Crystal, Method, Remark, Result
Pt₂Si/SiGe (001) stack, r2SCAN with HSE06 band edges, -, E_c − E_F at the interface 0.543 eV; E_F − E_v at the interface 0.492 eV
TmIn₃ (111) (Pm-3m) contact to Th₃N₄ (0001) (R-3m), r2SCAN+rVV10 with HSE06 band edges, this method failed a lab check: a barrier's change between two metals on one substrate; 4f levels left out, E_c − E_F at the interface 0.77 eV; E_F − E_v at the interface 1.47 eV
TiAl (110) (P4/mmm) contact to SrBi₂Ta₂O₉ (100) (Cmc2₁), r2SCAN+rVV10 with HSE06 band edges, this method failed a lab check: a barrier's change between two metals on one substrate, E_c − E_F at the interface 1.32 eV; E_F − E_v at the interface 2.41 eV
wurtzite-type BeO (11−20) with a Ta (110) overlayer, r2SCAN+rVV10 with HSE06 band edges, -, E_c − E_F at the interface 4.63 eV
LaSn₃/H-terminated diamond (001) stack, r2SCAN with HSE06 band edges, this method failed its lab check, E_c − E_F at the interface 4.12 eV; E_F − E_v at the interface 1.17 eV
TaB₂ (0001) (P6/mmm) contact to YFeO₃ (110) (Pnma), r2SCAN+rVV10 with HSE06 band edges, this method failed a lab check: a barrier's change between two metals on one substrate, E_c − E_F at the interface 0.923 eV; E_F − E_v at the interface 2.71 eV
Ni₃Si (100) (Pm-3m) contact to Bi₂O₃ (10-1) (P2₁/c), r2SCAN+rVV10 with HSE06 band edges, this method failed a lab check: a barrier's change between two metals on one substrate, E_c − E_F at the interface 0.970 eV; E_F − E_v at the interface 2.09 eV
P4/mmm MnPt(001) on Pnma Sb2Se3(100), r2SCAN+rVV10 with HSE06 band edges, this method failed a lab check: a barrier's change between two metals on one substrate, E_c − E_F at the interface 0.07 eV; E_F − E_v at the interface 1.27 eV